DFT results

| Compound | Space group | System | Method | Longest O–X distance (X = first-shell neighbor) [Å] | Average strain perpendicular to the loading direction [%] |
|---|---|---|---|---|---|
| C18H10Cl2O2S2 | P-1 | uniaxial strain ∥ [100]: +1.5% | HSE06+D3 | 1.224 | -0.341 |